Computed values

crystal & symmetry & system & functional & strong-absorption edge at α = 10 × 10⁴ cm⁻¹ [eV] & spectral reflectance at 589 nm [%] & index of refraction at 589 nm & optical extinction coefficient at a wavelength of 589 nm & index of refraction at 193 nm & optical extinction coefficient at a wavelength of 193 nm \\
\hline
ZnInAsSe & R3m, rhombohedral & +1.5% biaxial strain in the (0001) plane & r²SCAN & 2.170 & 29.63 & 3.325 & 0.443 & 1.848 & 2.092 \\